Simulation summary

r2SCAN+rVV10 predicts that CaLa4N4H (I4/m, no. 87) has a cell volume V (20 atoms) of 358.2 Å³.

r2SCAN+D4 gives RhSbSe (Pca21) a cell volume V of 238.4 Å³ and a number of atoms in the cell of 12.

r²SCAN predicts that TlSeH (Pbcm, no. 57) has a cell volume V of 298.1 Å³ and a number of formula units Z of 4.

r2SCAN+U predicts that Cu3Mn3O8 (P4_32_12, no. 96) has a cell volume V of 571.8 Å³ and a number of formula units Z of 4.

r²SCAN predicts that NaPbO(AsO4) (C2/c, no. 15) has a cell volume V (32 atoms) of 437.8 Å³.

WC predicts that Li2SrPH (Cmcm) has a cell volume V of 319.6 Å³, a number of atoms in the cell of 20 and a volume per atom of 15.98 Å³.

LAK gives AuAl (P-6m2) a cell volume V (2 atoms) of 38.45 Å³ and a volume per atom of 19.23 Å³.

LDA gives theta-TaN a cell volume V (2 atoms) of 20.72 Å³.

GGA-PBE predicts that Ti2RuSeS2 (C2, no. 5) has a cell volume V (Z = 2) of 188.8 Å³.

MS-B86bl gives Pd2Cd3 (P-3m1) a cell volume V of 98.72 Å³ and a number of atoms in the cell of 5.

GGA-PBEsol predicts that NbWGe (P-62m) has a cell volume V (9 atoms) of 142.2 Å³.

PET-OMat-S (machine-learned potential) predicts that Y5Ge (C2/m, no. 12) (remark: doubtful) has a cell volume V (Z = 2) of 364.2 Å³.